{"formula": "(001) KPr(SO4)2 surface", "sg": "No. 2", "case": "terminated by O over SO and O", "xc": "DFT-r2SCAN", "surface energy [J/m2]": 0.4}
{"formula": "ScRuMoO6", "sg": "No. 35", "case": "no spin", "xc": "DFT-r2SCAN", "formation energy [eV/atom]": -2.2}
{"formula": "(110) Co2Pt2NiAl surface", "sg": "No. 99", "case": "3.8 Å film", "xc": "DFT-HSE06", "magnetic moment [μB/atom]": 0.9}
{"formula": "(112) BaPtZnSn2 surface", "sg": "No. 129", "case": "terminated by Pt over Sn", "xc": "DFT-r2SCAN", "outer atoms move out from slab middle (Pt) [Å]": -0.45}
{"formula": "ZrRu(100) (Pm-3m) on a SnO(001) (P4/nmm) substrate", "xc": "r2SCAN+rVV10", "remark": "this method failed a lab check: work of separation", "work of separation [J/m²]": 1.80}
{"formula": "RbYGeS3", "sg": "P21/m", "xc": "r2SCAN+rVV10 shifted to the HSE06 gap", "calculated onset above band gap [eV]": 0.13, "onset of direct absorption at 10 per μm [eV]": 2.64, "direct absorption at 589 nm [per μm]": 4.2, "efficiency of an ideal solar cell 0.5 μm thick by direct absorption [%]": 22.4}
{"formula": "Cr4Co7Ga3", "sg": "No. 166", "xc": "DFT-r2SCAN", "bulk modulus [GPa]": 219}
{"formula": "Na4BiSc3S8", "sg": "No. 166", "xc": "DFT-r2SCAN", "calculated band gap with spin-orbit coupling [eV]": 1.98}
{"formula": "MgW2CoP4", "sg": "R-3m", "xc": "r2SCAN+rVV10", "density [g/cm³]": 8.20, "energy above competing phases [meV/atom]": 51, "cohesive energy [eV/atom]": 5.23, "states at Fermi level [per eV per atom]": 0.41}
{"formula": "Cs2Mg2Te3", "sg": "C2/m", "case": "gap: HSE06, wavelength: 589, thickness: 500", "xc": "r2SCAN with spin-orbit coupling, by independent particles and with the shift to HSE06's gap", "spread of the onset of absorption between polarisations with spin-orbit coupling [eV]": 0.40, "absorption coefficient at 589 nm with spin-orbit coupling [per μm]": 0, "limiting solar efficiency of a film 500 nm thick with spin-orbit coupling [%]": 6.5, "electronic permittivity by independent particles with spin-orbit coupling": 4.64}
{"formula": "FeO", "sg": "No. 131", "xc": "DFT-HSE06", "formation energy [eV/atom]": -1.5, "lab value": "FeO (Fm-3m): formation enthalpy -272 kJ/mol"}
{"formula": "(101) Sr3Al2P4 surface", "sg": "No. 15", "case": "terminated by Al over P, from the bulk band edges", "xc": "DFT-HSE06", "surface ionization energy [eV]": 4.1}
{"formula": "FeCrO2F2", "sg": "No. 25", "xc": "r2SCAN+U+rVV10", "calculated band gap [eV]": 2.0}
{"formula": "MgTi2Se4", "sg": "No. 12", "xc": "DFT-r2SCAN", "states at the Fermi level per eV per atom of its element (Ti 3d)": 0.70, "states at the Fermi level per eV per atom of its element (Se 4p)": 0.063}
{"formula": "amorphous La0.54Al0.46Ox", "xc": "r2SCAN with HSE06's shift", "remark": "a learned potential made the glass", "calculated Tauc gap [eV]": 5.616, "refractive index at 633 nm": 1.897}
{"formula": "CoPt2", "sg": "No. 164", "xc": "DFT-r2SCAN", "volume [Å³/atom]": 14}
{"formula": "MgHfPt4Si2", "sg": "No. 38", "xc": "DFT-r2SCAN", "interband ε2 (3 eV)": 16, "interband ε2 (5 eV)": 10}
{"formula": "amorphous CH (atomic ratio C:H = 51:49, mass density 1.536 g cm⁻³)", "xc": "r2SCAN+rVV10", "remark": "a learned potential made the glass", "Young's modulus [GPa]": 57.981, "mean coordination": 3.361, "mean bond length [Å]": 1.458, "formation energy [eV/atom]": 0.059, "pressure [GPa]": 3.820}
{"formula": "Fd-3m LiZn(111) on P21/c Bi2O3(010)", "xc": "r2SCAN+rVV10", "shortest distance across [Å]": 1.84, "interface dipole [eV]": -1.05}
{"formula": "AuCu14Al", "sg": "No. 38", "case": "neutral Au-on-Cu antisite (site 2 of 7), 48-atom cell", "xc": "AM05", "density of states within about 0.4 eV of the Fermi level [states/eV per atom]": 0.301}
{"formula": "LaYO3(100) (Pnma)/OsSb2(010) (Pnnm) stack", "xc": "r2SCAN+rVV10 with HSE06 band edges", "valence offset (film less substrate) [eV]": -2.07, "conduction offset (film less substrate) [eV]": 3.40}
{"formula": "YFeSi", "sg": "No. 129", "case": "neutral Y-site vacancy, 24-atom cell", "xc": "DFT-PBEsol", "density of states within about 0.4 eV of the Fermi level [states/eV per atom]": 0.922}
{"formula": "Co5FeS8", "sg": "No. 216", "xc": "DFT-r2SCAN", "rms displacement along one axis at 298 K (Co) [Å]": 0.066, "rms displacement along one axis at 298 K (Fe) [Å]": 0.078, "rms displacement along one axis at 298 K (S) [Å]": 0.071}
{"formula": "Sr2YAg5S6", "sg": "C2/m", "xc": "DFT-r2SCAN", "shear modulus [GPa]": 20.9, "Young's modulus [GPa]": 56.3, "Poisson ratio": 0.35, "density [g/cm³]": 5.34, "hydrostatic bulk modulus [GPa]": 61.5, "universal anisotropy index": 1.7}